Simulation summary

Within DFT (PBEsol), NaYRuH$_{6}$ in F$\bar{4}$3m, No. 216 ((111) in-plane biaxial strain of -1.6%) (remark: without LO-TO splitting) is found to have a top zone-centre optical mode of 1854 cm⁻¹. C$_{12}$H$_{17}$OP in P2$_{1}$, No. 4 was studied in r2SCAN+rVV10, where its E above hull equals 91 meV per atom, its energy of cohesion equals 4.66 eV/atom and its density equals 1.30 g/cm^3. Within DFT (r2SCAN), Sc$_{2}$PtGa in P2$_{1}$/m, No. 11 is found to have a second-order elastic constant C$_{11}$ of 196 GPa, a second-order elastic constant C$_{12}$ of 73.8 GPa, a second-order elastic constant C$_{13}$ of 70.8 GPa, a second-order elastic constant C$_{22}$ of 202 GPa, a second-order elastic constant C$_{23}$ of 90.2 GPa and a second-order elastic constant C$_{33}$ of 85.9 GPa. Sc$_{2}$Cu$_{2}$Zn in Immm, No. 71 was studied in DFT (r2SCAN), where its PDOS(E$_{F}$) of scandium 3d orbitals per eV per atom of Sc equals 1.32, its PDOS(E$_{F}$) of copper 3d orbitals per eV per atom of Cu equals 0.099 and its PDOS(E$_{F}$) of zinc 3d orbitals per eV per atom of Zn equals 0.014. Within r2SCAN+rVV10, non-crystalline 46.5SiO$_{2}$–37.2HfO$_{2}$–16.3Ta$_{2}$O$_{5}$ (mol%) (remark: a learned potential made the glass) is found to have a density of 5.830 g/cm^3, a modulus of elasticity in tension of 86.342 GPa, an average number of nearest neighbors per cation of 5.032, a mean bond distance of 1.891 Å and a ΔE$_{f}$ of -3.183 eV/atom. Ca$_{8}$As$_{5}$Se in I$\bar{4}$, No. 82 was studied in r2SCAN+rVV10, where its absorption cross section per particle volume (C$_{abs}$/V) for a small sphere immersed in water, 400 to 700 nm equals 3.8 μm²/μm³ and its absorption cross section per particle volume (C$_{abs}$/V) for a small sphere immersed in water, 700 to 1350 nm equals 5.1 μm²/μm³. Y$_{12}$Co$_{6}$Ge in Im$\bar{3}$, No. 204 was studied in PBEsol+DMFT at 600 K with a fixed double counting, where its magnetic-ion character at the poorer band edge in DMFT, set to 0 if gapless or if a wide band determines the gap equals 0.00 %. AcReH$_{9}$ in P6$_{3}$/mmc, No. 194 was studied in DFT (r2SCAN), where its H 1s orbital occupancy per atom equals 1.0 and its occupied H 1s band centre relative to E$_{F}$ equals -6.22 eV.